Cs₃AuO₃ [C2/m] | hybrid DFT (HSE06) | unit cell volume (Z = 4) 681.5 Å³ | volume per atom 24.34 Å³
SnSi₂CGe₂ [Imm2] | MACE-MPA-0 (machine-learned potential) (remark: doubtful: it relaxed to a cell whose proportions differ from the given one's by over 8%) | unit cell volume 233.0 Å³ | number of formula units Z 2